DFT results

[r2SCAN] Sr2Cu4ZnGe3 (P-4m2): Re εr at 633 nm wavelength = -7.4, dielectric loss factor ε″ at 633 nm wavelength = 13
[dielectric-dependent PBE0] amorphous Hf2Pr2O7 on GaN (remark: a learned potential made the glass; 4f levels left out): calculated band gap of the dielectric = 5.471 eV
[r2SCAN] In2 Pt1 (C2/m): interband part of Im ε(ω) at a photon energy of 0.5 eV = 64, interband part of Im ε(ω) at a photon energy of 0.75 eV = 54, interband part of Im ε(ω) at a photon energy of 1 eV = 38, interband part of Im ε(ω) at a photon energy of 1.25 eV = 32, interband part of Im ε(ω) at a photon energy of 1.5 eV = 25, interband part of Im ε(ω) at a photon energy of 2 eV = 20
[r2SCAN] In1 Ni1 Ru1 Zr1 (F4̄3m): volume-normalised absorption cross-section of a small spherical particle in water over 400–700 nm = 12 μm²/μm³, volume-normalised absorption cross-section of a small spherical particle in water over 700–1350 nm = 5.3 μm²/μm³
[HSE06] C1 Ge3 Pb1 Si3 (Amm2), +1.5% biaxial strain parallel to (010): lowest ω_opt(Γ) (< 0 if imaginary) = 54.33 cm-1
[r2SCAN+rVV10] Br8 Ir1 Pb2 (P1̄): Ir spin moment magnitude (with SOC) = 0.03 Bohr magnetons
[r2SCAN] Al6 Pd1 Y1 (P4/mmm): compression modulus = 94 GPa
[PBEsol] Al1 As1 H1 Rb1 (P6₃mc): V/N = 23 A^3/atom